Crystal	Space group	Functional	Result
Nb10Sn7	P-31m	TM	unit-cell volume 328.7 Å³; number of formula units Z 1
SnGe<sub>3</sub>	P3m1	GGA-PBEsol	cell volume 102.7 Å³; number of atoms in the cell 4
palmierite-type Ba<sub>3</sub>P<sub>2</sub>O<sub>8</sub>	-	r²SCAN	cell volume (hexagonal axes) 574.5 Å³; number of formula units Z 3
GaAl<sub>3</sub>N<sub>2</sub>AsSb	Pmm2	r²SCAN	unit cell volume (8 atoms) 143.9 Å³